First-principles data

Task: estimate the r2SCAN result for tetragonal RuMnScSi$_{2}$ (space group I$\bar{4}$m2, #119).
Answer: total moment μ$_{tot}$ 2.84 μB per formula unit

Q: What does r2SCAN+rVV10 give for HfSn2O4 (space group P21/c)?
A: The total magnetic moment per formula unit is 0.00 μB.

Q: What does r2SCAN+rVV10 give for BaNi2 (space group P21/m)?
A: The magnetic moment per formula unit is 1.15 μB.

Q: What does r2SCAN give for orthorhombic Fe$_{3}$O$_{4}$F (space group Cmcm, #63)?
A: The total spin moment is 0.00 μB per formula unit.

Q: What does PBEsol give for hexagonal Mn$_{3}$Ge (space group P6$_{3}$/mmc, #194)?
A: The net magnetic moment is 4.45 μB per formula unit.

Q: What does r2SCAN give for monoclinic MoOF$_{3}$ (space group P2$_{1}$/c, #14)?
A: The net moment is 0.00 μB/formula unit.

Q: What does LDA+U give for MnS6F2 (space group C2/m) (remark: other calculations of this phase find no net moment)?
A: The total magnetic moment is 5.00 μB/formula unit.

Q: What does r2SCAN give for orthorhombic BiPdK$_{3}$ (space group Cmcm, #63)?
A: The magnetic moment per formula unit is 0.00 μB.

Q: What does PBE give for tetragonal MnPbK$_{4}$Te$_{4}$ (space group I$\bar{4}$, #82)?
A: The total magnetic moment per formula unit is 0.00 μB.

Task: estimate the r2SCAN+rVV10 result for rhombohedral ZnHg$_{4}$Te$_{5}$ (space group R3m, #160).
Answer: total magnetic moment per formula unit 0.00 μB

Q: What does SCAN give for Fe2Au3Ni3 (space group P-4m2) (remark: another spin order may be lower)?
A: The net moment per formula unit is 8.85 μB.

Task: estimate the r2SCAN+U result for triclinic NbFeLi$_{4}$Te$_{2}$O$_{12}$ (space group P1, #1).
Answer: magnetic moment 0.00 μB per formula unit

Task: estimate the r2SCAN result for monoclinic CoVRbH$_{6}$ (space group C2/m, #12) (remark: the magnetic order is undecided).
Answer: total spin moment per formula unit 0.15 μB

Q: What does r2SCAN give for orthorhombic Pd$_{2}$RhAs$_{6}$ (space group Pbca, #61)?
A: The total magnetic moment per formula unit is 0.00 μB.

Task: estimate the r2SCAN result for rhombohedral WTi$_{2}$B$_{6}$ (space group R$\bar{3}$m, #166).
Answer: total spin moment per formula unit 0.00 μB

Task: estimate the r2SCAN result for monoclinic ZrHf$_{4}$N$_{6}$ (space group C2/m, #12).
Answer: total moment μ$_{tot}$ 0.00 μB per formula unit